{"formula": "AgTe₂Se", "sg": "R3m, No. 160", "xc": "r2SCAN+rVV10", "energy above the ground-state hull [meV atom⁻¹]": 98, "cohesive energy Ec [eV atom⁻¹]": 2.68, "D(EF) [per eV per atom]": 0.66, "bare electronic specific heat coefficient γ [mJ/(mol K²)]": 6.20, "mass per unit volume [g/cm^3]": 7.21, "formation energy per atom including spin-orbit coupling [eV atom⁻¹]": 0.041}
{"formula": "TaZrTi2N4", "sg": "Pmm2", "xc": "PBEsol+DMFT", "electronic heat capacity coefficient [mJ/(mol K²)]": 9.016}
{"formula": "D019 Fe₃Ga", "sg": "P6₃/mmc, No. 194", "xc": "PBEsol+DMFT", "electronic heat capacity coefficient [mJ/(mol K²)]": 81.76}
{"formula": "CaAl₂C₂", "sg": "P3̄m1, No. 164", "xc": "r²SCAN", "lowest zone-center optical phonon frequency (negative if imaginary) [1/cm]": 202.1, "average linear thermal expansion coefficient at 300 K [10⁻⁶/K]": 7.260, "in-plane (⊥ c) coefficient of linear thermal expansion at 300 K [10⁻⁶/K]": 5.333, "linear thermal expansion coefficient parallel to the c axis at 300 K [10⁻⁶/K]": 11.11, "Grüneisen parameter at 300 K": 1.254, "CP(T = 300 K) [J/(mol K)]": 90.30}
{"formula": "skutterudite NiAs₃", "xc": "PBEsol+DMFT at 600 K with a fixed double counting", "spectral weight on magnetic ions normalised to the total at the poorer edge of the DMFT energy gap, assigned 0 if there is no gap or a broad band sets it [%]": 0.00, "electronic heat capacity coefficient by DMFT [mJ/(mol K²)]": 6.8}
{"formula": "MgPd2Sb2", "sg": "Pmmn", "xc": "r²SCAN", "energy above the ground-state hull [meV atom⁻¹]": 119, "cohesive energy Ec [eV atom⁻¹]": 3.45, "D(EF) [per eV per atom]": 0.50, "bare electronic specific heat coefficient γ [mJ/(mol K²)]": 5.90, "mass per unit volume [g/cm^3]": 7.81, "formation energy per atom including spin-orbit coupling [eV atom⁻¹]": -0.447}
{"formula": "VNi₇", "sg": "Fm3̄m, No. 225", "xc": "PBEsol+DMFT", "electronic heat capacity coefficient [mJ/(mol K²)]": 53.456}
{"formula": "Y₈C₃O₂", "sg": "C2/m, No. 12", "xc": "r²SCAN", "energy above the ground-state hull [meV atom⁻¹]": 34, "cohesive energy Ec [eV atom⁻¹]": 6.00, "D(EF) [per eV per atom]": 0.48, "bare electronic specific heat coefficient γ [mJ/(mol K²)]": 14.8, "mass per unit volume [g/cm^3]": 5.03}
{"formula": "Ag₂GaAlO₄", "sg": "P3̄m1, No. 164", "xc": "r2SCAN, harmonic, at constant volume", "harmonic vibrational heat capacity at 298 K calculated with r2SCAN [J/(mol K)]": 152.0}
{"formula": "MoF₃ (molybdenum trifluoride)", "sg": "R3̄c, No. 167", "xc": "r2SCAN+U", "S_vib at 50 K [J/(mol K)]": 8.0, "S_vib at 100 K [J/(mol K)]": 27.2, "S_vib at 200 K [J/(mol K)]": 66.0, "S_vib at 298 K [J/(mol K)]": 96.8, "S_vib at 600 K [J/(mol K)]": 159.6, "S_vib at 1000 K [J/(mol K)]": 208.8}
{"formula": "PdNi₆", "sg": "C2/m, No. 12", "xc": "PBEsol+DMFT", "electronic heat capacity coefficient [mJ/(mol K²)]": 179.76}
{"formula": "Ba3CuSn3", "sg": "C2/m", "xc": "r²SCAN", "energy above the ground-state hull [meV atom⁻¹]": 91, "cohesive energy Ec [eV atom⁻¹]": 3.46, "D(EF) [per eV per atom]": 0.46, "bare electronic specific heat coefficient γ [mJ/(mol K²)]": 7.63, "mass per unit volume [g/cm^3]": 5.55, "formation energy per atom including spin-orbit coupling [eV atom⁻¹]": -0.637}
{"formula": "Au₆Sn₂Ge", "sg": "C2/m, No. 12", "xc": "r²SCAN", "energy above the ground-state hull [meV atom⁻¹]": 110, "cohesive energy Ec [eV atom⁻¹]": 3.39, "D(EF) [per eV per atom]": 0.35, "bare electronic specific heat coefficient γ [mJ/(mol K²)]": 7.38, "mass per unit volume [g/cm^3]": 13.04, "formation energy per atom including spin-orbit coupling [eV atom⁻¹]": 0.056}
{"formula": "YbCuW₂O₈", "sg": "P2/c, No. 13", "xc": "r²SCAN", "energy above the ground-state hull [meV atom⁻¹]": 0.0, "cohesive energy Ec [eV atom⁻¹]": 6.10, "D(EF) [per eV per atom]": 0.54, "bare electronic specific heat coefficient γ [mJ/(mol K²)]": 15.4, "mass per unit volume [g/cm^3]": 8.36, "formation energy per atom including spin-orbit coupling [eV atom⁻¹]": -2.385}
{"formula": "BaGaH₅", "sg": "P2₁, No. 4", "xc": "r²SCAN", "constant-volume heat capacity (Cv, 50 K) [J/(mol K)]": 30.8, "constant-volume heat capacity (Cv, 100 K) [J/(mol K)]": 49.7, "constant-volume heat capacity (Cv, 200 K) [J/(mol K)]": 73.5, "constant-volume heat capacity (Cv, 298 K) [J/(mol K)]": 94.5, "constant-volume heat capacity (Cv, 600 K) [J/(mol K)]": 132.3, "constant-volume heat capacity (Cv, 1000 K) [J/(mol K)]": 153.3}
{"formula": "CoAsO4", "sg": "I41md", "xc": "r2SCAN+U", "S_vib at 50 K [J/(mol K)]": 1.2, "S_vib at 100 K [J/(mol K)]": 10.2, "S_vib at 200 K [J/(mol K)]": 42.0, "S_vib at 298 K [J/(mol K)]": 75.6, "S_vib at 600 K [J/(mol K)]": 157.8, "S_vib at 1000 K [J/(mol K)]": 228.6}